[r²SCAN] Cd₃N (P-6m2): unit cell volume (4 atoms) = 71.48 Å³
[r²SCAN] InAl4Sb4As (I-4): unit cell volume = 580.2 Å³, number of atoms in the cell = 20, volume per atom = 29.01 Å³
[PET-OMAD-S (machine-learned potential)] HfSnSi₂O₈ (Cmm2): unit cell volume = 239.0 Å³, number of formula units Z = 2
[r²SCAN+rVV10] YIrTe (F-43m): unit cell volume = 275.2 Å³, number of atoms in the cell = 12
[PBEsol] C15 Zn₂Hf: unit cell volume = 378.3 Å³, number of atoms in the cell = 24
[LDA] SnSTe (P2₁/m): unit cell volume = 157.1 Å³, number of atoms in the cell = 6
[r²SCAN] ThCr2Si2-type Pd₂LaAs₂: unit cell volume = 195.8 Å³, number of atoms in the cell = 10, volume per atom = 19.58 Å³
[r²SCAN] Mn₅Ba₅O₁₄ (Ama2): unit cell volume = 1306 Å³, number of atoms in the cell = 96, volume per atom = 13.60 Å³
[r²SCAN] CrV₅C₄ (Cm): unit cell volume = 191.9 Å³, number of formula units Z = 2, volume per atom = 9.596 Å³
[r²SCAN+SOC] CdTlSb (Pnma): unit cell volume = 350.2 Å³, number of atoms in the cell = 12, volume per atom = 29.18 Å³
[MACE-MPA-0 (machine-learned potential)] TiCaP₂O₈ (C2/m): unit cell volume (Z = 2) = 306.7 Å³, volume per atom = 12.78 Å³
[r²SCAN] NbRhO₄ (P2₁): unit cell volume (12 atoms) = 134.6 Å³